Ga2In2As3N (Fmm2) / DFT-PBEsol / volume of the unit cell (Z = 4) 694.0 Å³ / volume per atom 21.69 Å³